Simulation summary

When ZnCd2Se3(100) (#44) (outermost layer ZnCd2Se3, subsurface ZnCd2Se3, from the bulk band edges) is calculated with HSE06, the surface electron affinity χ is 4.52 eV.